Cd2Si2As3P in C2, electrons by r2SCAN+SOC => Seebeck coefficient S at T = 900 K and doping concentration 1e+18 cm⁻³ -590 uV/K, Seebeck coefficient S at T = 900 K and doping concentration 1e+19 cm⁻³ -400 uV/K, Seebeck coefficient S at T = 900 K and doping concentration 1e+20 cm⁻³ -242 uV/K, Seebeck coefficient S at T = 900 K and doping concentration 1e+21 cm⁻³ -117 uV/K
YScO3 in P63cm, holes by HSE06+SOC => Seebeck coefficient S at T = 900 K and doping concentration 1e+18 cm⁻³ 814 uV/K, Seebeck coefficient S at T = 900 K and doping concentration 1e+19 cm⁻³ 616 uV/K, Seebeck coefficient S at T = 900 K and doping concentration 1e+20 cm⁻³ 418 uV/K, Seebeck coefficient S at T = 900 K and doping concentration 1e+21 cm⁻³ 224 uV/K
Li2B10H10 in P6422, electrons by r2SCAN+SOC => Seebeck coefficient S at T = 900 K and doping concentration 1e+18 cm⁻³ -751 uV/K, Seebeck coefficient S at T = 900 K and doping concentration 1e+19 cm⁻³ -553 uV/K, Seebeck coefficient S at T = 900 K and doping concentration 1e+20 cm⁻³ -355 uV/K, Seebeck coefficient S at T = 900 K and doping concentration 1e+21 cm⁻³ -158 uV/K
Al4As2O9 in Pbam, electrons by r2SCAN+SOC => Seebeck coefficient S at T = 900 K and doping concentration 1e+18 cm⁻³ -623 uV/K, Seebeck coefficient S at T = 900 K and doping concentration 1e+19 cm⁻³ -426 uV/K, Seebeck coefficient S at T = 900 K and doping concentration 1e+20 cm⁻³ -234 uV/K, Seebeck coefficient S at T = 900 K and doping concentration 1e+21 cm⁻³ -88 uV/K
HfTe5 in Cmcm, holes by r2SCAN+SOC (remark: The undoped crystal's own electrons and holes change the coefficient by 10 μV/K or more up to 10¹⁹ per cm³ at 300 K, up to 10²⁰ at 600 K and up to 10²⁰ at 900 K, and the second set's often at heavier doping and lower temperature too. Those values, of which some even have their sign reversed, hang on the gap, and on giving electrons and holes the same relaxation time. r2SCAN can close a real gap. HSE06 gives these bands a gap of 0.06 eV) => Seebeck coefficient S at T = 900 K and doping concentration 1e+18 cm⁻³ -58 uV/K, Seebeck coefficient S at T = 900 K and doping concentration 1e+19 cm⁻³ -48 uV/K, Seebeck coefficient S at T = 900 K and doping concentration 1e+20 cm⁻³ 49 uV/K
ScNiP in Pnma, electrons by r2SCAN+SOC (remark: The undoped crystal's own electrons and holes change the coefficient by 10 μV/K or more up to 10²⁰ per cm³ at 300 K, up to 10²¹ at 600 K and up to 10²¹ at 900 K, and the second set's often at heavier doping and lower temperature too. Those values hang on the overlap, and on giving electrons and holes the same relaxation time. r2SCAN can close a real gap. HSE06 gives these bands no gap) => Seebeck coefficient S at T = 900 K and doping concentration 1e+18 cm⁻³ -40 uV/K, Seebeck coefficient S at T = 900 K and doping concentration 1e+19 cm⁻³ -41 uV/K, Seebeck coefficient S at T = 900 K and doping concentration 1e+20 cm⁻³ -54 uV/K, Seebeck coefficient S at T = 900 K and doping concentration 1e+21 cm⁻³ -108 uV/K
BaSr5S6 in C2/m, holes by HSE06+SOC => Seebeck coefficient S at T = 900 K and doping concentration 1e+18 cm⁻³ 731 uV/K, Seebeck coefficient S at T = 900 K and doping concentration 1e+19 cm⁻³ 533 uV/K, Seebeck coefficient S at T = 900 K and doping concentration 1e+20 cm⁻³ 338 uV/K, Seebeck coefficient S at T = 900 K and doping concentration 1e+21 cm⁻³ 162 uV/K
BiInS2 in R-3m, holes by r2SCAN+SOC (remark: The undoped crystal's own electrons and holes change the coefficient by 10 μV/K or more up to 10²¹ per cm³ at 300 K, up to 10²¹ at 600 K and up to 10²¹ at 900 K, and the second set's often at heavier doping and lower temperature too. Those values, of which some even have their sign reversed, hang on the overlap, and on giving electrons and holes the same relaxation time. r2SCAN can close a real gap. HSE06 gives these bands no gap) => Seebeck coefficient S at T = 900 K and doping concentration 1e+18 cm⁻³ -5 uV/K, Seebeck coefficient S at T = 900 K and doping concentration 1e+19 cm⁻³ -5 uV/K, Seebeck coefficient S at T = 900 K and doping concentration 1e+20 cm⁻³ -5 uV/K, Seebeck coefficient S at T = 900 K and doping concentration 1e+21 cm⁻³ -7 uV/K
Sr2InAlS5 in Cmc21, holes by r2SCAN+SOC => Seebeck coefficient S at T = 900 K and doping concentration 1e+18 cm⁻³ 807 uV/K, Seebeck coefficient S at T = 900 K and doping concentration 1e+19 cm⁻³ 609 uV/K, Seebeck coefficient S at T = 900 K and doping concentration 1e+20 cm⁻³ 412 uV/K, Seebeck coefficient S at T = 900 K and doping concentration 1e+21 cm⁻³ 222 uV/K
β-BiTaO4, holes by r2SCAN+SOC => Seebeck coefficient S at T = 900 K and doping concentration 1e+18 cm⁻³ 717 uV/K, Seebeck coefficient S at T = 900 K and doping concentration 1e+19 cm⁻³ 519 uV/K, Seebeck coefficient S at T = 900 K and doping concentration 1e+20 cm⁻³ 322 uV/K, Seebeck coefficient S at T = 900 K and doping concentration 1e+21 cm⁻³ 137 uV/K
Pr2O2S in P-3m1, electrons by r2SCAN+SOC => Seebeck coefficient S at T = 900 K and doping concentration 1e+18 cm⁻³ -648 uV/K, Seebeck coefficient S at T = 900 K and doping concentration 1e+19 cm⁻³ -450 uV/K, Seebeck coefficient S at T = 900 K and doping concentration 1e+20 cm⁻³ -257 uV/K, Seebeck coefficient S at T = 900 K and doping concentration 1e+21 cm⁻³ -101 uV/K
SrBiO3 in R-3c, holes by r2SCAN+SOC (remark: The undoped crystal's own electrons and holes change the coefficient by 10 μV/K or more up to 10²¹ per cm³ at 300 K, up to 10²¹ at 600 K and up to 10²¹ at 900 K, and the second set's often at heavier doping and lower temperature too. Those values hang on the overlap, and on giving electrons and holes the same relaxation time. r2SCAN can close a real gap. HSE06 gives these bands no gap) => Seebeck coefficient S at T = 900 K and doping concentration 1e+18 cm⁻³ 6 uV/K, Seebeck coefficient S at T = 900 K and doping concentration 1e+19 cm⁻³ 6 uV/K, Seebeck coefficient S at T = 900 K and doping concentration 1e+20 cm⁻³ 6 uV/K, Seebeck coefficient S at T = 900 K and doping concentration 1e+21 cm⁻³ 5 uV/K
Y3ScO6 in Ia-3, holes by HSE06+SOC (remark: The holes are so heavy that they may hop rather than move in bands, which the calculation assumes) => Seebeck coefficient S at T = 900 K and doping concentration 1e+18 cm⁻³ 837 uV/K, Seebeck coefficient S at T = 900 K and doping concentration 1e+19 cm⁻³ 638 uV/K, Seebeck coefficient S at T = 900 K and doping concentration 1e+20 cm⁻³ 440 uV/K, Seebeck coefficient S at T = 900 K and doping concentration 1e+21 cm⁻³ 241 uV/K
BaZrO3 in Imma, electrons by r2SCAN+SOC => Seebeck coefficient S at T = 900 K and doping concentration 1e+18 cm⁻³ -698 uV/K, Seebeck coefficient S at T = 900 K and doping concentration 1e+19 cm⁻³ -500 uV/K, Seebeck coefficient S at T = 900 K and doping concentration 1e+20 cm⁻³ -306 uV/K, Seebeck coefficient S at T = 900 K and doping concentration 1e+21 cm⁻³ -136 uV/K
InVO2(SeO3)2 in Pm, holes by r2SCAN+SOC => Seebeck coefficient S at T = 900 K and doping concentration 1e+18 cm⁻³ 764 uV/K, Seebeck coefficient S at T = 900 K and doping concentration 1e+19 cm⁻³ 566 uV/K, Seebeck coefficient S at T = 900 K and doping concentration 1e+20 cm⁻³ 369 uV/K, Seebeck coefficient S at T = 900 K and doping concentration 1e+21 cm⁻³ 182 uV/K
α-GaTe, electrons by HSE06+SOC => Seebeck coefficient S at T = 900 K and doping concentration 1e+18 cm⁻³ -656 uV/K, Seebeck coefficient S at T = 900 K and doping concentration 1e+19 cm⁻³ -458 uV/K, Seebeck coefficient S at T = 900 K and doping concentration 1e+20 cm⁻³ -269 uV/K, Seebeck coefficient S at T = 900 K and doping concentration 1e+21 cm⁻³ -124 uV/K
Pb6S5 in C2/m, holes by HSE06+SOC => Seebeck coefficient S at T = 900 K and doping concentration 1e+18 cm⁻³ -8 uV/K, Seebeck coefficient S at T = 900 K and doping concentration 1e+19 cm⁻³ -7 uV/K, Seebeck coefficient S at T = 900 K and doping concentration 1e+20 cm⁻³ 6 uV/K, Seebeck coefficient S at T = 900 K and doping concentration 1e+21 cm⁻³ 51 uV/K
ordered SrSe0.2S0.8 in C2/m, electrons by r2SCAN+SOC => Seebeck coefficient S at T = 900 K and doping concentration 1e+18 cm⁻³ -639 uV/K, Seebeck coefficient S at T = 900 K and doping concentration 1e+19 cm⁻³ -441 uV/K, Seebeck coefficient S at T = 900 K and doping concentration 1e+20 cm⁻³ -247 uV/K, Seebeck coefficient S at T = 900 K and doping concentration 1e+21 cm⁻³ -83 uV/K
BaSnGeO5 in C2/c, electrons by HSE06+SOC => Seebeck coefficient S at T = 900 K and doping concentration 1e+18 cm⁻³ -501 uV/K, Seebeck coefficient S at T = 900 K and doping concentration 1e+19 cm⁻³ -305 uV/K, Seebeck coefficient S at T = 900 K and doping concentration 1e+20 cm⁻³ -130 uV/K
double perovskite Ba2LuNbO6, holes by r2SCAN+SOC => Seebeck coefficient S at T = 900 K and doping concentration 1e+18 cm⁻³ 855 uV/K, Seebeck coefficient S at T = 900 K and doping concentration 1e+19 cm⁻³ 657 uV/K, Seebeck coefficient S at T = 900 K and doping concentration 1e+20 cm⁻³ 459 uV/K, Seebeck coefficient S at T = 900 K and doping concentration 1e+21 cm⁻³ 264 uV/K
ordered Hf0.5Ti0.5O2 in I41md, electrons by r2SCAN+SOC => Seebeck coefficient S at T = 900 K and doping concentration 1e+18 cm⁻³ -877 uV/K, Seebeck coefficient S at T = 900 K and doping concentration 1e+19 cm⁻³ -679 uV/K, Seebeck coefficient S at T = 900 K and doping concentration 1e+20 cm⁻³ -480 uV/K, Seebeck coefficient S at T = 900 K and doping concentration 1e+21 cm⁻³ -282 uV/K
tetragonal SrSnO3 in I4/mcm, holes by HSE06+SOC => Seebeck coefficient S at T = 900 K and doping concentration 1e+18 cm⁻³ 847 uV/K, Seebeck coefficient S at T = 900 K and doping concentration 1e+19 cm⁻³ 648 uV/K, Seebeck coefficient S at T = 900 K and doping concentration 1e+20 cm⁻³ 450 uV/K, Seebeck coefficient S at T = 900 K and doping concentration 1e+21 cm⁻³ 253 uV/K
BaLa2ZnS5 in I4/mcm, electrons by r2SCAN+SOC => Seebeck coefficient S at T = 900 K and doping concentration 1e+18 cm⁻³ -584 uV/K, Seebeck coefficient S at T = 900 K and doping concentration 1e+19 cm⁻³ -387 uV/K, Seebeck coefficient S at T = 900 K and doping concentration 1e+20 cm⁻³ -201 uV/K, Seebeck coefficient S at T = 900 K and doping concentration 1e+21 cm⁻³ -53 uV/K
antiperovskite Rb3AuO in Pm-3m, holes by HSE06+SOC => Seebeck coefficient S at T = 900 K and doping concentration 1e+18 cm⁻³ -55 uV/K, Seebeck coefficient S at T = 900 K and doping concentration 1e+19 cm⁻³ 591 uV/K, Seebeck coefficient S at T = 900 K and doping concentration 1e+20 cm⁻³ 451 uV/K, Seebeck coefficient S at T = 900 K and doping concentration 1e+21 cm⁻³ 253 uV/K